DFT results

Nb3CuAu2Zn6 (Cmmm), -1.2% uniaxial strain along [010] / r2SCAN / volume: 15 Å³ per atom
Hf2BiNaO6 (R3), +3% uniaxial strain along [11-20], other dimensions held / PBEsol / static permittivity: 36
Li2Cr5P4O16 (P-1) / r²SCAN+U / field gradient Vzz (Li): 0.27 ×10²¹ V/m² / field gradient's asymmetry (Li): 0.28 / quadrupole coupling size (Li): 0.257 MHz / highest NQR line (Li): 0.130 MHz
trigonal La2O3(0001)/cubic Ir(110) interface / r²SCAN+rVV10 (remark: an idealized interface; this method failed its lab check) / inverse interface capacitance with relaxed ions: -0.2 m²/F / added equivalent oxide thickness with relaxed ions: -0.1 Å
Pt4Pd4Sb (I4/mmm) / r2SCAN / interband ε2 (3 eV): 11 / interband ε2 (5 eV): 5.3
Mg2AtBr3 (P-3m1) / r²SCAN+rVV10 / electron mass (in the ab plane): 0.26 m_e / electron mass (along c): 0.29 m_e
NaCm(SeO4)2 (P-1) / r2SCAN / mean Bader charge (Na): 0.91 e / mean Bader charge (Cm): 2.29 e / mean Bader charge (Se): 2.98 e / mean Bader charge (O): -1.15 e
BeNa2B2O5 (C2/c), O self-interstitial (O(i)) / DD-RSH-CAM (remark: further charges may be stable) / transition level above valence band (+1/0): 2.48 eV / transition level below conduction band (+1/0): 7.16 eV / transition level above valence band (0/-2): 5.22 eV / transition level below conduction band (0/-2): 4.42 eV
ZnSrBaAsSb (Pm) / LDA / energy of mixing from Ba2ZnAsSb and Sr2ZnAsSb in the P21/m structure: 3.676 meV/atom
Mo0.25W0.75Se2 on ZrSSe / r²SCAN+rVV10 with HSE06 band edges (remark: this method failed a lab check: barrier for holes) / hole barrier from the lower sheet into the upper: -0.923 eV
NiBiLaBaO6 (P1) / r²SCAN+U (remark: without LO-TO splitting) / top optical phonon: 595 cm⁻¹
MnMoLa2Si2C (Cm) / r2SCAN / band centre from the Fermi level (filled shells, Mn 3d): -2.69 eV / electrons per atom (filled shells, Si 3p): 3.0 / band centre from the Fermi level (filled shells, Si 3p): -2.51 eV / electrons per atom (filled shells, C 2p): 3.2 / band centre from the Fermi level (filled shells, C 2p): -3.09 eV
NiLaO3 (Imma), +2.25% shear strain between [010] and [001] / PBEsol+DMFT / largest lasting moment of a d shell in the paramagnet: 0.562 μB / largest instantaneous moment of a d shell: 1.346 μB / mass enhancement of the quasiparticles: 2.622
Ga3Zn2Ca3 (Cmcm) / r2SCAN / colour CIELAB (L*): 81 / colour CIELAB (a*): 1 / colour CIELAB (b*): 2 / colour CIELAB (C*): 2
Zn2Ag10Ca (Fmmm), (110) slab / r2SCAN / surface energy: 1.0 J/m²
Cu2HfSi2 (I4/mmm) / r2SCAN / shear modulus: 71.3 GPa / Young's modulus: 186 GPa / Poisson ratio: 0.31 / density: 8.57 g/cm³ / hydrostatic bulk modulus: 160 GPa / universal anisotropy index: 0.09